Computed values

Crystal	Space group	Case	Theory	Remark	Result
CdSnBi2	Fm-3m	-	r²SCAN+rVV10	-	DOS-weighted average of E − E_F over occupied Bi 6s states -10.94 eV; bismuth 6p occupation number per atom 3.3; DOS-weighted average of E − E_F over occupied Bi 6p states -2.80 eV
SnGe5C2	Cmm2	-	DFT-PBEsol	without LO-TO splitting	maximum zone-center phonon frequency (no LO-TO splitting) 531 cm⁻¹
Ac2O3 (actinium oxide)	P-3m1	free carriers (electrons)	HSE06 + spin-orbit coupling	-	maximum S²σ/τ at 300 K 17 ×10¹⁰ W/(m K² s); maximum S²σ/τ at 600 K 43 ×10¹⁰ W/(m K² s); maximum S²σ/τ at 900 K 68 ×10¹⁰ W/(m K² s)
Na2Nb3Cl9	C2/m	-	DFT-r2SCAN	-	energy above the convex hull 4 meV atom⁻¹; E_coh 4.06 eV per atom; mass density 3.24 g cm⁻³
NbCo4Rh	F-43m	-	DFT-r2SCAN	-	logarithmic volume derivative of the magnetic moment 0.91; bulk modulus under hydrostatic loading 221 GPa
1T-PtSe2	P-3m1	-	r²SCAN+rVV10	-	rms displacement of Pt along c at 298 K 0.105 Å; 298 K rms displacement ⟨u_⊥c²⟩^(1/2) of platinum atoms 0.064 Å; rms displacement of Se along c at 298 K 0.105 Å; 298 K rms displacement ⟨u_⊥c²⟩^(1/2) of selenium atoms 0.079 Å
Pb3Sb4O9(11-20) surface	R3	-	DFT-r2SCAN	-	surface energy γ 0.22 J/m^2
Y2Ru2Zn	Immm	-	DFT-r2SCAN	-	density of states N(E) averaged over approximately E_F ± 0.2 eV 0.812 states/eV per atom